Simulation summary

| compound | symmetry | case | experimental value | theory | remark | result |
|---|---|---|---|---|---|---|
| rutile hafnium oxide | P4_2/mnm | C incorporated on the O sublattice | - | r2SCAN with HSE06 band edges | further charges may be stable | E_ZPL (hole capture, initial charge +3) 2.97 eV; reorganisation energy λ for hole capture by a centre of charge +3 1.77 eV; average phonon energy for hole capture in charge state +3 65 meV; classical barrier height E_b for nonradiative h⁺ capture at q = +3 0.20 eV; vertical emission energy for radiative hole capture by the +3 state 1.20 eV; 300 K emission peak width (FWHM) for capture of a VBM hole by the +3 charge state 0.86 eV |
| lithium barium orthosilicate | I-42m | biaxial ε_∥ = +2%, (100) plane | - | GW (G0W0@HSE06) | - | calculated minimum direct energy gap 7.414 eV; median energy of optical transitions 13.78 eV |
| CuPt-type PtAg | - | - | - | DFT-r2SCAN | - | plasma energy 7.17 eV; rms band velocity at the Fermi level 9.00 ×10⁵ m/s; electrical resistivity times electron MFP 8.73 ×10⁻¹⁶ Ω m²; smallest intraband plasma frequency 5.58 eV; maximum plasma energy ħω_p 7.85 eV; ρλ along the most favorable axis 7.27 ×10⁻¹⁶ Ω m² |
| Mg6ZrO8 | Fm-3m | Co on Zr's site | - | r2SCAN with HSE06 band edges | The perfect crystal gains by a distortion that a defect or a carrier set off in another calculation, so it is probably unstable at 0 K, and these numbers are for the undistorted form; Its formation energy is below zero at every Fermi level, so either the crystal takes up this defect in bulk, or a competing phase that would limit it isn't listed | 300 K emission peak width (FWHM) for capture of a CBM electron by the 0 charge state 0.64 eV |
| SbInF6 | R-3 | on the lattice of SbRhF6 | - | DFT-r2SCAN | - | lowest optical phonon frequency at Γ (imaginary shown as negative) 54.75 cm^-1 |
| La-Co-In compound La5Co2In | Immm | - | - | DFT-r2SCAN | - | plasma energy 3.09 eV; rms band velocity at the Fermi level 3.15 ×10⁵ m/s; electrical resistivity times electron MFP 17.8 ×10⁻¹⁶ Ω m²; smallest intraband plasma frequency 2.38 eV; maximum plasma energy ħω_p 3.70 eV; ρλ along the most favorable axis 12.6 ×10⁻¹⁶ Ω m² |
| NiICl | C2/m | - | - | r2SCAN+U+rVV10 | - | density of states effective mass of holes 3.1 m0; effective density of states at the valence band edge at 300 K 1.4e+20 cm⁻³; splitting between the top valence band and the next same-spin band 0.17 eV |
| TiCoGe (titanium cobalt germanide) | Pnma | - | - | DFT-r2SCAN | - | ΔE_f -0.6 eV per atom |
| chalcopyrite ZnGeP2 | I-42d | - | Debye temperature 428 K (tetragonal, single crystal) | DFT-PBEsol | - | stiffness matrix element C44 66.07 GPa; Poisson's ratio (Hill) 0.245; polycrystalline longitudinal elastic wave velocity v_l 6.000 km/s; transverse elastic wave velocity in the polycrystal 3.489 km/s; θ_D from the mean sound velocity 426.7 K |
| Fe-Co-Ni compound Fe3CoNi | - | thin (11-20)-oriented layer, ≈7-Å-thick layer | - | DFT-r2SCAN | not the ground state | vacuum work function 4.1 eV |
| Sc5Zn2Bi | I4/mcm | - | - | DFT-r2SCAN | - | B_0 73 GPa |
| NaAg2ZnF6 (sodium silver zinc fluoride) | P2_1/c | - | - | DFT-r2SCAN | - | N(E_F) 0.17 per eV per atom |
| K2C4O2S2·2H2O | P2_1/c | - | - | r2SCAN+rVV10 | - | ΔE_hull 180 meV atom⁻¹; crystal binding energy relative to isolated atoms 4.56 eV per atom; ρ 1.92 g/cc |
| CaIrB | Cmce | - | - | DFT-r2SCAN | - | bare conduction-electron plasma energy E_p 2.99 eV; minimum Drude plasma frequency over polarization directions 1.42 eV; first (lowest) plasmon energy 13.18 eV; α_s (opaque sample) 49 %; visible transmittance T_vis at a film thickness of 10 nm 35 %; hyperbolic bandwidth 0.00 eV |
| Hf3Si2 | P4/mbm | - | - | DFT-r2SCAN | - | pressure shift rate of the highest-frequency vibrational mode 4.7 cm-1/GPa; Grüneisen parameter γ_i of the highest-wavenumber mode 1.68; lowest Grüneisen parameter among modes from 50 cm-1 upward 0.8; modulus of volume elasticity 148 GPa |
| TlHfS2Cl | P2_1/m | - | - | r2SCAN+rVV10 | - | E(VB) − E(VB−1) 0.40 eV |
| D019 Mn3Ge | - | - | - | DFT-r2SCAN | - | shear modulus G 61 GPa |
| BaAu2SnGe | P4/nmm | - | - | DFT-r2SCAN | - | ΔE_f -0.6 eV per atom |
| AgCd2GaSe4 (silver cadmium gallium selenide) | I-42m | Ga vacancy | - | r2SCAN+rVV10 with HSE06 band edges | further charges may be stable | (-2/-3) defect level above the top of the valence band 1.38 eV; (-2/-3) defect level below the bottom of the conduction band 0.07 eV |
| Ca2MnScO6 (calcium manganese scandium oxide) | P2_1/c | - | - | r2SCAN+U | - | plasma energy 0.92 eV; rms band velocity at the Fermi level 0.71 ×10⁵ m/s; electrical resistivity times electron MFP 46.0 ×10⁻¹⁶ Ω m²; smallest intraband plasma frequency 0.73 eV; maximum plasma energy ħω_p 1.18 eV; ρλ along the most favorable axis 31.3 ×10⁻¹⁶ Ω m² |
| wurtzite-stannite Cu2MnSiS4 | - | - | - | DFT-r2SCAN | - | Si–S nearest-neighbor distance 2.14 Å; Cu–S nearest-neighbor distance 2.28 Å; Mn–S nearest-neighbor distance 2.40 Å |
| Cr3GeC | Cmcm | double counting: fixed, bands: r2scan, kelvin: 600 | - | r2SCAN+DMFT at 600 K with a fixed double counting | - | magnetic-ion character at the poorer band edge in DMFT, set to 0 if gapless or if a wide band determines the gap 0.00 % |
| TiSn4O10 | P-1 | - | - | DFT-r2SCAN | - | highest polar LO phonon frequency 770 cm^-1 |
| Ca-Mg-Zn compound Ca3Mg3Zn2 | P-62m | - | - | DFT-r2SCAN | - | worst-axis ρ_0λ 14.0 ×10⁻¹⁶ Ω m² |
| Zr2N2Te | Immm | - | - | DFT-r2SCAN | - | ΔE_hull 18 meV atom⁻¹; crystal binding energy relative to isolated atoms 6.28 eV per atom; ρ 5.71 g/cc; ΔE_f with SOC -1.632 eV per atom |
| Sc2Ni3Ru | P63/mmc | - | - | DFT-r2SCAN | - | L* value 82; a* coordinate in CIELAB color space 1; CIELAB b* 2; chroma (C*_ab) 2 |
| Hg2As3Br | C2/c | Te incorporated on the Br sublattice, at the chemical potential limit most favorable to the defect | - | r2SCAN+rVV10 with HSE06 band edges | - | energy of defect formation with the Fermi level at the gap centre 0.77 eV |
| Ca2Ag2Ge (calcium silver germanide) | C2/m | - | - | DFT-r2SCAN | - | 4d orbital population per Ag atom (occupied states) 9.8; occupied Ag 4d band center relative to the Fermi level -5.00 eV; 4s orbital population per Ge atom (occupied states) 1.7; occupied Ge 4s band center relative to the Fermi level -8.26 eV; 4p orbital population per Ge atom (occupied states) 3.9; occupied Ge 4p band center relative to the Fermi level -2.14 eV |
| Ta-Nb-W compound TaNb2W3 | P4/mmm | (110) surface plane, 4.5 Å thin film | - | DFT-HSE06 | - | calculated bandgap energy 0.0 eV |
| Mg-Pt-Cu compound MgPt6Cu | Fm-3m | - | - | DFT-r2SCAN | - | Bader partial charge averaged over Mg sites 1.66 e; Bader partial charge averaged over Pt sites -0.36 e; Bader partial charge averaged over Cu sites 0.52 e |
| Na2Li2ZnTeO6 | Fddd | - | - | DFT-r2SCAN | - | ΔE_f -1.7 eV per atom |
| BaAuAl2Si (barium gold aluminum silicide) | I4mm | - | - | DFT-r2SCAN | - | plasma energy 3.89 eV; rms band velocity at the Fermi level 6.64 ×10⁵ m/s; electrical resistivity times electron MFP 22.8 ×10⁻¹⁶ Ω m²; smallest intraband plasma frequency 2.36 eV; maximum plasma energy ħω_p 4.46 eV; ρλ along the most favorable axis 17.8 ×10⁻¹⁶ Ω m² |